PBEsol gives MgPbSSe [P4/mmm] a lowest Γ-point phonon frequency excluding acoustic modes (imaginary reported as negative) of -113.4 cm^-1. PBEsol gives PbCuSeF [P4/nmm] a K0 of 73 GPa. r2SCAN predicts that AlGaZr4C2 [P-6m2] has an Al quadrupolar coupling constant CQ (absolute value) of 19.0 MHz, a highest Al NQR frequency of 5.71 MHz, a main component Vzz of the EFG tensor at C of 0.23 ×10²¹ V/m² and an asymmetry parameter of the electric field gradient at C of 0.00. r²SCAN+rVV10 gives Zn3Mn4Ba3As4Te4 [I-4m2] a largest atomic magnetic moment of 3.95 μB, a μ0M of 0.00 T and an energetic preference for ferromagnetism over the lowest-lying alternative ordering of -437 meV per magnetic atom.